First-principles data

When BaZrPt4 (space group F-43m) is calculated with DFT (PBEsol), the volume of the unit cell (Z = 4) is 452.3 Å³.

When rhombohedral In₄Al₃N₇ (indium aluminum nitride) (space group R3m, #160) is calculated with SOGGA11, the unit-cell volume (hexagonal axes) is 559.8 Å³ and the number of formula units Z is 3.

When monoclinic C₇H₅P (space group Pc, #7) is calculated with rVV10, the unit cell volume (26 atoms) is 307.1 Å³.

We ran DFT (PBEsol) on tetragonal Ba-Sr-In compound BaSr₂In (space group P4mm, #99) and found that its volume of the conventional unit cell is 176.4 Å³, its number of formula units Z is 1 and its volume per atom is 44.11 Å³.

When orthorhombic Sr-Pt compound SrPt (space group Pnma, #62) is calculated with r2SCAN meta-GGA, the unit cell volume (Z = 4) is 211.4 Å³.

We ran rev-vdW-DF2 on Na2Mg2BiSb (space group P4mm) and found that its unit cell volume is 168.7 Å³ and its number of formula units Z is 1.

We ran MACE-MPA-0 (machine-learned potential) on tetragonal Sc-Rh-Pd compound Sc₅RhPd₄ (space group P4/mmm, #123) and found that its volume of the unit cell (10 atoms) is 178.9 Å³.

When trigonal ordered CoTa₁.₅Nb₁.₅S₆ (space group P321, #150) is calculated with DFT (PBEsol), the unit cell volume is 319.6 Å³, the number of atoms in the cell is 20 and the volume per atom is 15.98 Å³.

When θ-Al2O3 (space group C2/m) is calculated with HSE06 hybrid DFT, the unit-cell volume is 186.8 Å³ and the number of formula units Z is 4.

We ran r²SCAN+rVV10 on cubic CaZn₄S₅ (calcium zinc sulfide) (space group P2₁3, #198) and found that its volume of the unit cell (Z = 4) is 799.2 Å³.

When orthorhombic Nb₃B₄ (niobium boride) (space group Immm, #71) is calculated with optB88-vdW, the cell volume (14 atoms) is 147.7 Å³ and the volume per atom is 10.55 Å³.

We ran GFN1-xTB (tight binding) on trigonal S₇SeTi₂W₂ (space group P3m1, #156) (remark: doubtful: it relaxed to a cell whose proportions differ from the given one's by over 8%) and found that its cell volume V is 205.0 Å³, its number of formula units Z is 1 and its volume per atom is 17.08 Å³.

When monoclinic AgAuO₂ (silver gold oxide) (space group P2₁/c, #14) is calculated with r2SCAN meta-GGA, the cell volume (8 atoms) is 115.7 Å³.

We ran SG4 on tetragonal Al-Ir compound Al₂Ir (space group I4₁/amd, #141) and found that its unit cell volume (Z = 4) is 184.6 Å³ and its volume per atom is 15.38 Å³.

We ran DFT-LDA on AuCu3-type Bi₃La and found that its unit cell volume is 117.1 Å³, its number of atoms in the cell is 4 and its volume per atom is 29.27 Å³.

When orthorhombic CaYScO₄ (calcium yttrium scandium oxide) (space group Pnma, #62) is calculated with r2SCAN meta-GGA, the volume of the unit cell is 351.1 Å³ and the number of atoms in the cell is 28.